Within r²SCAN+rVV10 with HSE06 band edges, I4/mmm Mn2Au(001) on R-3m SrNiF6(11-20) (remark: this method failed a lab check: a barrier's change between two metals on one substrate) is found to have an electron barrier of 0.73 eV and a hole barrier of 3.10 eV.
aluminum replacing silicon at the interface of C54 TiSi<sub>2</sub>(010) on Si(001) (1.35×10¹⁴ atoms/cm²) was studied in DFT-r2SCAN (remark: an idealized interface; this method failed its lab check), where its electron barrier equals 0.33 eV and its hole barrier equals 0.45 eV.
Within r²SCAN+rVV10 with HSE06 band edges, Pnma NiSi(001) on 4H SiC(11-20) (remark: this method failed a lab check: a barrier's change between two metals on one substrate) is found to have an electron barrier of 1.49 eV and a hole barrier of 1.65 eV.
a film of orthorhombic Cu<sub>3</sub>Sn (021) on hexagonal lithium arsenide (0001) was studied in r²SCAN+rVV10 with HSE06 band edges (remark: this method failed a lab check: a barrier's change between two metals on one substrate), where its electron barrier equals 0.478 eV and its hole barrier equals 0.604 eV.
a-Ge<sub>0.9</sub>Zr<sub>0.1</sub>O<sub>2</sub> on a ML molybdenum disulfide substrate was studied in r²SCAN with hybrid band edges (remark: a learned potential made the glass; this method failed its lab check), where its electron barrier equals 1.04 eV and its hole barrier equals 3.397 eV.
Within r²SCAN+rVV10 with HSE06 band edges, a film of orthorhombic Ta<sub>3</sub>S<sub>2</sub> (010) on half-Heusler ZrCoBi (110) (remark: this method failed a lab check: a barrier's change between two metals on one substrate) is found to have an electron barrier of 0.362 eV and a hole barrier of 0.933 eV.
a film of face-centered cubic silver (111) on NaCl-type terbium nitride (100) was studied in r²SCAN+rVV10 with HSE06 band edges (remark: this method failed a lab check: a barrier's change between two metals on one substrate; 4f levels left out), where its electron barrier equals -0.186 eV and its hole barrier equals 0.916 eV.
Within r²SCAN+rVV10 with HSE06 band edges, a film of hexagonal magnesium (10-10) on orthorhombic disilicon dinitride oxide (110) (remark: this method failed a lab check: a barrier's change between two metals on one substrate) is found to have an electron barrier of 2.56 eV and a hole barrier of 4.09 eV.
Within r²SCAN+rVV10 with HSE06 band edges, P63/mmc Cr2AlC(0001) on I-42m Cu2CdGeTe4(110) (remark: this method failed a lab check: a barrier's change between two metals on one substrate) is found to have an electron barrier of 0.101 eV and a hole barrier of 0.424 eV.
amorphous Hf0.8La0.2O1.9 on In2AsP was studied in r²SCAN with hybrid band edges (remark: a learned potential made the glass; this method failed its lab check), where its electron barrier equals 3.024 eV and its hole barrier equals 2.449 eV.
P63/mmc Hf(10-11) on Pnnm RuSb2(010) was studied in r²SCAN+rVV10 with HSE06 band edges (remark: this method failed a lab check: a barrier's change between two metals on one substrate), where its electron barrier equals -0.11 eV and its hole barrier equals 0.63 eV.
Within r²SCAN+rVV10 with HSE06 band edges, Im-3m Mo(110) on I-42d AgAlTe2(110) (remark: this method failed a lab check: a barrier's change between two metals on one substrate) is found to have an electron barrier of 0.78 eV and a hole barrier of 1.19 eV.
Within r²SCAN+rVV10 with HSE06 band edges, a film of cubic iridium (111) on cubic gallium arsenide (111)B, fit 2 (remark: this method failed a lab check: a barrier's change between two metals on one substrate) is found to have an electron barrier of 0.604 eV and a hole barrier of 0.702 eV. In the lab, Ir on GaAs shows a Schottky barrier for electrons of 0.9 eV (film, 1e+16 carriers per cm³, MOCVD-grown GaAs, metal deposited in UHV, I-V).
Within r²SCAN+rVV10 with HSE06 band edges, a film of hexagonal strontium (0001) on α-Zn<sub>2</sub>SiO<sub>4</sub> (21-31) (remark: this method failed a lab check: a barrier's change between two metals on one substrate) is found to have an electron barrier of 0.465 eV and a hole barrier of 4.39 eV.
NbSi2 on In2AsP(001) was studied in r²SCAN with HSE06 band edges (remark: this method failed a lab check: a barrier's change between two contacts on one III–V crystal; this method failed a lab check: a barrier's change between two nitrides or other such compounds on Si or Ge), where its electron barrier equals 0.14 eV and its hole barrier equals 0.61 eV.
Within r²SCAN with HSE06 band edges, aluminum antimonide (001) with an erbium overlayer (remark: this method failed a lab check: a barrier's change between two contacts on one III–V crystal; this method failed a lab check: a barrier's change between two nitrides or other such compounds on Si or Ge; 4f levels left out) is found to have an electron barrier of 0.51 eV and a hole barrier of 1.06 eV.